Formula	Symmetry	System	Functional	Result
Zr6Mo12O47Te	Cm	-	r2SCAN+rVV10	volume 16.0 Å³ per atom
ordered Hf0.8Ti0.2C	I4/m	-	r²SCAN	elastic constant (C16) 6.8 GPa
BaNbSbO6	P-31c	at 600 K	r²SCAN	median free path (heat carriers) 6.6 nm; median speed (heat carriers) 2.6 km/s; median lifetime (heat carriers) 2.7 ps
Rb4SiSe4	P42/nmc	-	HSE06	calculated band gap 3.17 eV
Ca4NiO6 (11-20) surface	R-3c	terminated by 2 Ca, with 2 O beneath, from the bulk band edges	HSE06	surface ionization energy 5.13 eV
Zr3Ni4Si4	Immm	-	r²SCAN	reflectance (450 nm) 46 %; reflectance (550 nm) 50 %; reflectance (633 nm) 51 %; reflectance (650 nm) 51 %
Sc2MgSnN	P4/mmm	-	r²SCAN	shear modulus 77.9 GPa; Young's modulus 187 GPa; Poisson ratio 0.20; density 4.78 g/cm³; hydrostatic bulk modulus 104 GPa; universal anisotropy index 0.16
CdIn2SnBr6	P4mm	119Sn Mössbauer spectrum	r2SCAN+rVV10	isomer shift against CaSnO3 or SnO2 (Sn) 4.09 mm/s; quadrupole splitting (Sn) 0.52 mm/s; field gradient Vzz (Sn) -6.30 ×10²¹ V/m²; field gradient's asymmetry (Sn) 0.00
PdSiSe3	C2/m	temperature: 600 K	r2SCAN+rVV10	lattice thermal conductivity within one 100 nm grain (a) 0.39 W/(m K); lattice thermal conductivity within one 100 nm grain (b) 8.4 W/(m K); lattice thermal conductivity within one 100 nm grain (c) 0.48 W/(m K)
SrAu4As2	P42/mnm	-	r²SCAN	interband ε2 (3 eV) 14; interband ε2 (5 eV) 6.1
Sr2BeO3	Cmce	-	r²SCAN	volume 13.2 Å³ per atom
Ca2RhIr3	R-3m	-	r²SCAN	states at the Fermi level per eV per atom of its element (Ca 3d) 0.079; states at the Fermi level per eV per atom of its element (Rh 4d) 0.92; states at the Fermi level per eV per atom of its element (Ir 5d) 0.98